Simulation summary

[HSE] YBCO-247 (Ba4Y2Cu7O15): largest absolute integrated magnetization in any Cu atomic sphere = 0.68 Bohr magnetons
[HSE] C13H12CuN2O8 (P-1): largest absolute integrated magnetization in any Cu atomic sphere = 0.73 Bohr magnetons
[HSE] KV3O7 (#12): largest absolute integrated magnetization in any V atomic sphere = 0.72 Bohr magnetons
[HSE] ScPaV2O8 (#82): largest absolute integrated magnetization in any V atomic sphere = 0.74 Bohr magnetons
[HSE] LaAl12O19 (#186): largest absolute integrated magnetization in any La atomic sphere = 0.25 Bohr magnetons
[HSE] CsPa2O6 (#227): largest absolute integrated magnetization in any O atomic sphere = 0.16 Bohr magnetons
[HSE] PaNbMoO6 (#163): largest absolute integrated magnetization in any Mo atomic sphere = 1.79 Bohr magnetons, largest absolute integrated magnetization in any Nb atomic sphere = 0.38 Bohr magnetons, largest absolute integrated magnetization in any Pa atomic sphere = 0.12 Bohr magnetons
[HSE] RuO2 (Pbcn): largest absolute integrated magnetization in any Ru atomic sphere = 1.10 Bohr magnetons
[HSE] La3VO6 (#36): largest absolute integrated magnetization in any V atomic sphere = 1.45 Bohr magnetons
[HSE] KPbCeCl6 (P-31c): largest absolute integrated magnetization in any Ce atomic sphere = 0.98 Bohr magnetons
[HSE] CdNiGa4O8 (#160): largest absolute integrated magnetization in any Ni atomic sphere = 1.69 Bohr magnetons
[HSE] Pb3Cu3(PO4)4 (C2/c): largest absolute integrated magnetization in any Cu atomic sphere = 0.79 Bohr magnetons
[HSE] Ba(VO)2(HSeO3)2(SeO3)2 (#14): largest absolute integrated magnetization in any V atomic sphere = 0.72 Bohr magnetons, largest absolute integrated magnetization in any O atomic sphere = 0.11 Bohr magnetons
[HSE] Cu3B2P2O9(HPO4)(OH)2 (#9): largest absolute integrated magnetization in any Cu atomic sphere = 0.81 Bohr magnetons
[HSE] Rb2Pa(PO4)2 (#147): largest absolute integrated magnetization in any Pa atomic sphere = 0.81 Bohr magnetons
[HSE] SrFeF6 (#2): largest absolute integrated magnetization in any Fe atomic sphere = 3.26 Bohr magnetons, largest absolute integrated magnetization in any F atomic sphere = 0.12 Bohr magnetons
[HSE] Ba4AlP4 (#137): largest absolute integrated magnetization in any P atomic sphere = 0.12 Bohr magnetons
[HSE] KLiUBr6 (#163): largest absolute integrated magnetization in any U atomic sphere = 1.94 Bohr magnetons
[HSE] Cu3TiCl2F6 (#12): largest absolute integrated magnetization in any Cu atomic sphere = 0.85 Bohr magnetons
[HSE] NaAgSbBr6 (#149): largest absolute integrated magnetization in any Sb atomic sphere = 0.15 Bohr magnetons, largest absolute integrated magnetization in any Br atomic sphere = 0.10 Bohr magnetons
[HSE] Na3Co3MnO8 (#166): largest absolute integrated magnetization in any Mn atomic sphere = 2.67 Bohr magnetons
[HSE] CrNbMoO6 (C2/c): largest absolute integrated magnetization in any Cr atomic sphere = 2.46 Bohr magnetons, largest absolute integrated magnetization in any Mo atomic sphere = 1.14 Bohr magnetons
[HSE] FeP2O7 (#2): largest absolute integrated magnetization in any Fe atomic sphere = 4.07 Bohr magnetons, largest absolute integrated magnetization in any O atomic sphere = 0.56 Bohr magnetons
[HSE] Ba2Bi2CuZnF14 (#15): largest absolute integrated magnetization in any Cu atomic sphere = 0.82 Bohr magnetons